Simulation summary

Crystal	Symmetry	System	Functional	Remark	Result	measured
PbBi4Te7	P-3m1, #164	-	HSE06	-	calculated band gap 0.74 eV	band gap 0.2 eV
AgP15	P-1	-	r2SCAN+rVV10	-	average volume per atom 20.3 Å³/atom	-
Y2SnMoO8	I-4, #82	-	HSE06+BSE	-	binding energy of the first direct exciton 1.054 eV; lowest bright exciton energy 3.653 eV; refractive index at 589 nm including excitonic effects 2.143	-
SrCaB2O5	Pbca, #61	-	r2SCAN	-	2p orbital population per B atom (occupied states) 1.1; centre of gravity of the occupied B 2p states with respect to the top of the valence band -4.10 eV; 2p orbital population per O atom (occupied states) 5.1; centre of gravity of the occupied O 2p states with respect to the top of the valence band -2.33 eV	-
Fe5Ge	P-3m1, #164	double counting: fixed, kelvin: 600	r2SCAN+DMFT at 600 K with a fixed double counting	-	magnetic-ion PDOS normalized to the total DOS at the poorer DMFT gap edge (0 when the gap is absent or determined by a wide band) 0.00 %	-
Ir6Sn5B2	P-62m	-	r2SCAN	-	shear modulus 71.0 GPa; modulus of elasticity in tension 190 GPa; negative ratio of transverse to axial strain 0.34; mass per unit volume 13.7 g/cm³; bulk modulus (K) 192 GPa; universal anisotropy 1.6	-
K3NaMoWO8	P3m1	-	G0W0+BSE	-	binding energy of the first direct exciton 3.120 eV; lowest bright exciton energy 4.353 eV; refractive index at 589 nm including excitonic effects 1.691	-
Ra2ThTiO6	Fm-3m, #225	-	r2SCAN	-	2p orbital population per O atom (occupied states) 5.0; centre of gravity of the occupied O 2p states with respect to the top of the valence band -1.64 eV	-
Mg8Ga3Ge2	Cmmm, #65	-	r2SCAN	-	ΔEf -0.18 eV atom⁻¹	-
Ag3Au3Ge4Si6P12	R3m, #160	(11-20) surface	r2SCAN	-	surface formation energy 1.13 J m⁻²	-
Cs2LiIr(CN)6	Fm-3m	-	r2SCAN	-	electron effective mass m* 3.20 m₀	-
Cs2TiSe4	C2/m, #12	-	r2SCAN+rVV10 shifted to the HSE06 gap	-	calculated offset of the absorption onset above the band gap 0.16 eV; energy at which direct absorption first reaches 10 per micrometre 2.98 eV; 589 nm absorption coefficient due to k-conserving transitions 0.00 per μm; theoretical maximum power conversion efficiency of a 0.5 μm thick solar cell from direct absorption 9.5 %	-
Mg6AgGa2	C2/m, #12	-	r2SCAN	-	average Bader charge of Mg 1.16 e; average Bader charge of Ag -1.73 e; average Bader charge of Ga -2.61 e	-
C3S8	P-1, #2	under an applied pressure of 2 GPa	HSE06+D3(BJ)	-	calculated band gap 1.98 eV	-
monoclinic hafnium dioxide	-	C-on-O substitution adjacent to a Lu-on-Hf substitution	r2SCAN	-	metastable ε(+3/+4) − Ev 0.90 eV; metastable ε(+1/+2) − Ev 2.43 eV; metastable ε(0/+1) − Ev 2.22 eV; metastable ε(−1/0) − Ev 2.75 eV; metastable ε(−2/−1) − Ev 2.48 eV; metastable ε(−3/−2) − Ev 2.68 eV	-
Ti2Ni2GeSi	R3m	-	SevenNet-l3i5 (machine-learned potential)	without LO-TO splitting	highest-frequency Γ mode without LO–TO splitting 331 cm-1	-